DFT results

Task: estimate the r2SCAN result for intermetallic Ca$_2$HgPb [Fm-3m].
Answer: ΔH$_f$ -0.71 eV/atom

Task: estimate the r2SCAN result for the barium silver carbide Ba$_2$AgC [P-1] (remark: the magnetic order is undecided).
Answer: total magnetic moment per atom 0.04 μB/atom

Task: estimate the r²SCAN+rVV10 result for the bismuth cadmium iodide BiCdI [P2$_1$/m].
Answer: exfoliation energy normalised by in-plane area 17.9 meV Å⁻², energy per atom required to isolate a layer from the bulk 125 meV/atom, monolayer IP 5.15 eV and depth of the monolayer conduction band minimum below the vacuum level 3.13 eV

Task: estimate the r²SCAN+DMFT at 600 K with a fixed double counting, paramagnetic result for intermetallic Mn$_2$VGa [Fm-3m].
Answer: DMFT gap in the paramagnetic phase 0.0 eV and largest instantaneous local magnetic moment along one axis from DMFT 2.39 μ_B

Q: What does r²SCAN+rVV10 give for glassy La$_2$O$_3$/Nb$_2$O$_5$-doped TiO$_2$ (7.3 mol% La$_2$O$_3$ and 4.5 mol% Nb$_2$O$_5$) (remark: a learned potential made the glass)?
A: The minimum thermal conductivity κ$_{min}$ at 300 K from the Cahill model is 1.1 W/(m K), the Cahill-Pohl lower limit to the thermal conductivity at high T is 1.3 W/(m K), the longitudinal wave velocity is 6.14 km/s and the transverse speed of sound is 3.13 km/s.

Task: estimate the r2SCAN result for Co and Mn on each other's sites in MnCoP [Pnma] (charge: 0).
Answer: formation energy of a close antisite pair 1.18 eV

Q: What does PBEsol+DMFT give for Ta2Ru2IrCo3 [C2/m]?
A: The largest paramagnetic-state d-shell local moment at long times is 0.334 μ_B, the largest instantaneous d-electron local moment is 1.514 μ_B and the quasiparticle mass enhancement factor m*/m$_b$ is 1.388.

Q: What does r2SCAN give for the gold iridium sulfide AuIrS$_2$ [C2/c]?
A: The average Bader volume of Au is 24.5 Å^3, the average Bader volume of Ir is 15.5 Å^3 and the average Bader volume of S is 17.3 Å^3.